r2SCAN predicts that a (10-10)-oriented surface of Ca-Rh-Al compound Ca2RhAl3 [No. 194] (terminated by Ca2Al over 2 Al) has a surface formation energy of 1.0 J/m^2.

MACE-MPA-0 (machine-learned potential) gives Ta3NbC4 [R-3m] a Hill-averaged shear modulus G_H of 205.0 GPa, a modulus of elasticity (Hill average) of 519.2 GPa, an elastic tensor component C11 of 631.6 GPa, an elastic tensor component C12 of 223.4 GPa, an elastic tensor component C13 of 255.7 GPa and an elastic tensor component C33 of 600.5 GPa.

PBEsol predicts that Al5P2AsSb2 [No. 44] has a heat of formation of -0.3 eV atom⁻¹.

r²SCAN+rVV10 predicts that SrSc4Te6 [Cmcm] has a worst-axis resistivity scaling figure of merit ρ_0 × λ of 240 ×10⁻¹⁶ Ω m².